Calculated properties

Crystal & Space group & Case & Method & Cleavage energy E_cl [J/m^2] \\
\hline
C & No. 166 & two-dimensional structure, thickness of 2 layers & r2SCAN+rVV10 & 0.38 \\
tetragonal SnO & - & two-dimensional structure, 1-layer-thick film & PBE+D3(BJ) & 0.55 \\
GeBi2I2 & R-3m & sheet, 2 layers & LDA & 0.16 \\
InS & P63/mmc & sheet, 1 layer & r2SCAN+D3(BJ) & 0.26 \\
β-PbO & No. 57 & two-dimensional structure, 1-layer-thick film & LDA & 0.27 \\
ordered GaSe0.75S0.25 & No. 8 & two-dimensional structure, thickness of 2 layers & r2SCAN+D3(BJ) & 0.26 \\
CrGaS2Br2 & No. 25 & two-dimensional structure, 1-layer-thick film & LDA & 0.16 \\
1T-TiSe2 & P-3m1 & sheet, 3 layers & PBE+D3(BJ) & 0.61 \\
HfVS4 & No. 10 & two-dimensional structure, thickness of 2 layers & PBE+D3(BJ) & 0.52 \\
Bi3SbTe6 & No. 6 & two-dimensional structure, 1-layer-thick film & MACE-MPA-0+D3(BJ) (machine-learned potential) & 0.49 \\
BiTeI & P3m1 & sheet, 2 layers & LDA & 0.21 \\
Bi2Te2Se & No. 166 & two-dimensional structure, thickness of 2 layers & PBE+D4 & 0.42 \\